DFT results

- TiNbCrIr (F-43m): DFT-r2SCAN absorption cross section per unit volume of a small sphere in water from 400 to 700 nm 8.6 μm²/μm³, absorption cross section per unit volume of a small sphere in water from 700 to 1350 nm 2.1 μm²/μm³
- SrAg6Zn2 (P4/mmm, tetragonal): DFT-r2SCAN absorption cross section per unit volume of a small sphere in water from 400 to 700 nm 29 μm²/μm³, absorption cross section per unit volume of a small sphere in water from 700 to 1350 nm 2.1 μm²/μm³
- WRh4Ir2 (C2/m, monoclinic): DFT-r2SCAN absorption cross section per unit volume of a small sphere in water from 400 to 700 nm 7.3 μm²/μm³, absorption cross section per unit volume of a small sphere in water from 700 to 1350 nm 1.9 μm²/μm³
- Pd6AuSb (P4/mmm): DFT-r2SCAN absorption cross section per unit volume of a small sphere in water from 400 to 700 nm 17 μm²/μm³, absorption cross section per unit volume of a small sphere in water from 700 to 1350 nm 4.4 μm²/μm³
- BaCu5Ga7 (Imm2, orthorhombic): DFT-r2SCAN absorption cross section per unit volume of a small sphere in water from 400 to 700 nm 11 μm²/μm³, absorption cross section per unit volume of a small sphere in water from 700 to 1350 nm 3.0 μm²/μm³
- Zr4Cu3As8 (P-4m2, tetragonal): DFT-r2SCAN absorption cross section per unit volume of a small sphere in water from 400 to 700 nm 13 μm²/μm³, absorption cross section per unit volume of a small sphere in water from 700 to 1350 nm 4.0 μm²/μm³
- SrPdPtSn (R3m, rhombohedral): DFT-r2SCAN absorption cross section per unit volume of a small sphere in water from 400 to 700 nm 35 μm²/μm³, absorption cross section per unit volume of a small sphere in water from 700 to 1350 nm 3.0 μm²/μm³
- VNiPt4 (Cmmm, orthorhombic): DFT-r2SCAN absorption cross section per unit volume of a small sphere in water from 400 to 700 nm 7.8 μm²/μm³, absorption cross section per unit volume of a small sphere in water from 700 to 1350 nm 2.3 μm²/μm³
- HfGe2 (hafnium digermanide) (Cmcm, orthorhombic): DFT-r2SCAN absorption cross section per unit volume of a small sphere in water from 400 to 700 nm 10 μm²/μm³, absorption cross section per unit volume of a small sphere in water from 700 to 1350 nm 3.6 μm²/μm³
- TaNb2Sb (P4_2/mmc, tetragonal): DFT-r2SCAN absorption cross section per unit volume of a small sphere in water from 400 to 700 nm 9.9 μm²/μm³, absorption cross section per unit volume of a small sphere in water from 700 to 1350 nm 3.7 μm²/μm³
- Rh4CuGe2 (R-3m, rhombohedral): DFT-r2SCAN absorption cross section per unit volume of a small sphere in water from 400 to 700 nm 18 μm²/μm³, absorption cross section per unit volume of a small sphere in water from 700 to 1350 nm 6.7 μm²/μm³
- Mg3Ni2Ge (Fd-3m): DFT-r2SCAN absorption cross section per unit volume of a small sphere in water from 400 to 700 nm 14 μm²/μm³, absorption cross section per unit volume of a small sphere in water from 700 to 1350 nm 3.9 μm²/μm³
- LaMg3 (Fm-3m): DFT-r2SCAN absorption cross section per unit volume of a small sphere in water from 400 to 700 nm 16 μm²/μm³, absorption cross section per unit volume of a small sphere in water from 700 to 1350 nm 5.0 μm²/μm³
- Ti2Rh5Ir (Pbam, orthorhombic): DFT-r2SCAN absorption cross section per unit volume of a small sphere in water from 400 to 700 nm 6.3 μm²/μm³, absorption cross section per unit volume of a small sphere in water from 700 to 1350 nm 3.1 μm²/μm³
- Y2Pd3AgAl4 (P-4m2): DFT-r2SCAN absorption cross section per unit volume of a small sphere in water from 400 to 700 nm 34 μm²/μm³, absorption cross section per unit volume of a small sphere in water from 700 to 1350 nm 4.1 μm²/μm³
- LiYPtGe2 (I-4m2): DFT-r2SCAN absorption cross section per unit volume of a small sphere in water from 400 to 700 nm 18 μm²/μm³, absorption cross section per unit volume of a small sphere in water from 700 to 1350 nm 7.1 μm²/μm³